First-principles data

Formula, Symmetry, Method, Average Drude plasma frequency [eV]
SnCuLi2, No. 216, "r2SCAN, from the Fermi surface", 6.87
Ga8CuSc2, No. 123, "r2SCAN, from the Fermi surface", 5.35